According to DFT (r2SCAN), Gd3AlVS7 (P63) has a Curie Weiss temperature of -34 K. At the r²SCAN+rVV10 level, K2MnTiS4 (Fddd) shows a Curie Weiss temperature of 11 K. According to r²SCAN+U+rVV10, K$_{3}$NaCr$_{2}$Cl$_{9}$ (P-3m1, #164) has a Curie Weiss temperature of 217 K. According to r²SCAN+U, Ba$_{3}$MgMo$_{2}$O$_{9}$ (C2, #5) (remark: Some of its fitted couplings may be false, so none of these values can be relied on) has a Curie Weiss temperature of 17 K. According to r²SCAN+U, SrMg$_{2}$VF$_{8}$ (Cmmm, #65) has a Curie Weiss temperature of -0.80 K. At the r²SCAN+U level, NiCO3 (Pna21) shows a Curie Weiss temperature of -29 K. At the DFT (r2SCAN) level, Ti$_{2}$V$_{2}$Ni (I4/mmm, #139) (remark: The state that began with all its spins parallel has lost its moments, and lies 1.8 meV per spin above this order in r2SCAN, which is far less than parallel spins do in the model. So its spins don't follow the model, and none of these values can be relied on) shows a Curie Weiss temperature of -294 K. According to DFT (r2SCAN), MgMn$_{2}$Se$_{3}$ (Immm, #71) has a Curie Weiss temperature of -263 K. According to DFT (r2SCAN), Ba$_{3}$ZrRu$_{2}$O$_{9}$ (P6$_{3}$/mmc, #194) has a Curie Weiss temperature of 34 K. At the r²SCAN+U level, LiMnInCl$_{6}$ (P4$_{2}$nm, #102) shows a Curie Weiss temperature of -8.5 K. At the r²SCAN+U+rVV10 level, InCrF$_{4}$ (C2/m, #12) shows a Curie Weiss temperature of 23 K. In experiments on Mn0.5Zn0.5F2 (alloy, rutile, P42/mnm), the Curie-Weiss temperature is -49.5 K (Curie-Weiss fit 76-295 K, magnetic susceptibility). At the r²SCAN+U level, ZnMnF$_{4}$ (C2/c, #15) shows a Curie Weiss temperature of -13 K. According to r²SCAN+U, BaZnMn2F8 (P2/m) has a Curie Weiss temperature of -20 K. According to DFT (r2SCAN), CdIrF6 (R-3) has a Curie Weiss temperature of -0.71 K. At the r²SCAN+rVV10 level, C$_{16}$H$_{32}$CoN$_{2}$O$_{16}$P$_{4}$ (P-1, #2) shows a Curie Weiss temperature of -0.25 K. At the DFT (r2SCAN) level, CaCu$_{3}$Fe$_{2}$Sb$_{2}$O$_{12}$ (Pn-3, #201) shows a Curie Weiss temperature of -235 K and an exchange stiffness of 2.3 pJ/m. At the r²SCAN+U level, Sr3LaFe2Ta2O12 (P1) shows a Curie Weiss temperature of -25 K. At the r²SCAN+rVV10 level, C20H20CoN6O10 (P-1) shows a Curie Weiss temperature of -1.7 K. According to DFT (r2SCAN), NbVAl (Imma, #74) (remark: The state that began with all its spins parallel has lost its moments, and lies 11 meV per spin above this order in r2SCAN, which is far less than parallel spins do in the model. So its spins don't follow the model, and none of these values can be relied on) has a Curie Weiss temperature of -319 K. According to r²SCAN+U, CoTiWO$_{6}$ (P-31c, #163) has a Curie Weiss temperature of -30 K. At the r²SCAN+U level, FeInTeO$_{6}$ (P4$_{2}$nm, #102) shows a Curie Weiss temperature of -77 K. At the DFT (r2SCAN) level, Cs$_{2}$KPa$_{2}$O$_{7}$ (I4/mmm, #139) shows a Curie Weiss temperature of 53 K. At the r²SCAN+U level, KBa$_{2}$Cr$_{2}$F$_{11}$ (I4/mmm, #139) shows a Curie Weiss temperature of -51 K. At the DFT (r2SCAN) level, HfCoBC (P4/nmm, #129) shows a Curie Weiss temperature of 13 K.